Calculated properties

## cubic Mg3Bi2 (321) surface (space group Ia-3)
DFT (r2SCAN) results
remark: perhaps lowered by a distortion
E_surf: 0.50 J m⁻²

## tetragonal BeGeSb2 (space group I-42d), interstitial Na atom (Na_{i})
a hydrogen-like model (on r²SCAN+rVV10's band mass) results
remark: a hydrogen-like estimate
donor ionisation energy (EC − ED): 0.02 eV
trap depth of the deepest defect level, relative to the nearest band edge: 0.02 eV

## monoclinic HfZrTiPd4As4 (space group Pm)
DFT (r2SCAN) results
N(EF) with SOC: 0.13 per eV per atom

## triclinic In2SiS3 (space group P-1)
r²SCAN+rVV10 results
C45: -0.5 GPa
C46: 1.4 GPa
C56: -0.2 GPa